Computed values

At the r2SCAN level, a H_i center in LaNi4Cd (F-43m) shows an E_bind (single H interstitial) of 0.50 eV, a volume occupied by a single inserted H atom of 3.8 Å3 and a M_tot(host cell + one H atom) − M_tot(host cell) of -0.82 μB.

According to r2SCAN, a H_i center in Y5Ni2Sb (I4/mcm) has an E_bind (single H interstitial) of 1.10 eV, a volume occupied by a single inserted H atom of 1.0 Å3 and a M_tot(host cell + one H atom) − M_tot(host cell) of 0.00 μB.